Calculated properties

| Crystal | Space group | Functional | Remark | Result |
|---|---|---|---|---|
| Tl8TeS7O24F8 | Cm | HSE06 | - | unit cell volume (Z = 2) 1719 Å³ |
| CsPd2Sb2 | I4/mmm | r2SCAN+rVV10 | - | unit cell volume (10 atoms) 292.9 Å³ |
| ScPd5 | P6/mmm | r2SCAN | - | unit cell volume (Z = 1) 102.5 Å³ |
| In2GaP3 | Imm2 | LDA | - | unit cell volume 276.7 Å³; number of formula units Z 2 |
| KInBr2 | Cmcm | HSE06+D3 | - | unit cell volume 521.8 Å³; number of formula units Z 4 |
| SrScZrN3 | P21/m | r2SCAN | - | unit cell volume 162.1 Å³; number of atoms in the cell 12 |
| ScWO4 | Pmc21 | r2SCAN+U | - | unit cell volume (Z = 2) 155.5 Å³ |
| Li2ThBr6 | P-31m | MACE-MPA-0+D3(BJ) (machine-learned potential) | - | unit cell volume 263.1 Å³; number of atoms in the cell 9 |
| Li6AsPO8 | Pm | PBEsol | - | unit cell volume (Z = 1) 161.1 Å³ |
| CaPd2Ag4 | I4/mmm | PBEsol | - | unit cell volume 251.3 Å³; number of formula units Z 2 |
| brizziite (sodium metaantimonate) | - | PBEsol | - | unit cell volume (hexagonal axes) 394.9 Å³; number of atoms in the cell 30 |
| Ba3Gd2Th5As10 | P-3m1 | r2SCAN+rVV10 | - | unit cell volume (20 atoms) 583.0 Å³ |
| B2 AlRu | Pm-3m | PET-MAD-S 1.6 (machine-learned potential) | - | unit cell volume 26.48 Å³; number of formula units Z 1 |
| Nb2WMoS8 | Cm | LDA | - | unit cell volume 421.6 Å³; number of formula units Z 2; volume per atom 17.57 Å³ |
| MnTiO3 (manganese metatitanate) | R3c | PBE | not the ground state | unit cell volume (hexagonal axes, 30 atoms) 328.3 Å³ |
| Be2Zn4TeSe5 | Cm | r2SCAN | - | unit cell volume 524.7 Å³; number of formula units Z 2; volume per atom 21.86 Å³ |
| CsYHgSe3 | Cmcm | r2SCAN | - | unit cell volume (24 atoms) 767.5 Å³ |
| Ba2SrY3Ag3Ga3 | Imm2 | HSE06 | - | unit cell volume (Z = 2) 668.2 Å³; volume per atom 27.84 Å³ |
| V7Ag | I4/mmm | PBEsol | - | unit cell volume (16 atoms) 214.3 Å³ |
| TiZrSe4 | Imma | r2SCAN | - | unit cell volume 591.8 Å³; number of atoms in the cell 24; volume per atom 24.66 Å³ |
| RuRhAl2 | Fm-3m | r2SCAN | - | unit cell volume 210.8 Å³; number of formula units Z 4 |
| Zr8O2N3 | R-3m | r2SCAN | - | unit cell volume (hexagonal axes) 579.5 Å³; number of formula units Z 3; volume per atom 14.86 Å³ |
| cubic Laves phase yttrium dialuminide | - | r2SCAN | - | unit cell volume 484.5 Å³; number of formula units Z 8; volume per atom 20.19 Å³ |
| Ti2NbCo8Cu | Pmm2 | r2SCAN | - | unit cell volume 140.8 Å³; number of formula units Z 1 |
| Cu3Ag | I4/mmm | optB86b-vdW | - | unit cell volume (Z = 2) 104.8 Å³; volume per atom 13.11 Å³ |
| CrMo2O6 | P21/c | r2SCAN+U | - | unit cell volume 392.0 Å³; number of atoms in the cell 36 |
| HfZrTiS6 | P3m1 | r2SCAN+D3(BJ) | - | unit cell volume 192.8 Å³; number of atoms in the cell 9; volume per atom 21.42 Å³ |
| Ga4B2As3Sb3 | P3m1 | PBEsol | - | unit cell volume (Z = 1) 268.2 Å³ |
| ScMoIBr5 | Pmma | r2SCAN+U+rVV10 | - | unit cell volume (16 atoms) 514.2 Å³ |
| Ga3PSb2 | P3m1 | r2SCAN | - | unit cell volume 155.4 Å³; number of formula units Z 1 |
| Cd4SeTe3 | Cmmm | r2SCAN | - | unit cell volume 429.5 Å³; number of atoms in the cell 16 |
| Li2SnSTe2 | P3m1 | HSE06 | - | unit cell volume 141.8 Å³; number of formula units Z 1 |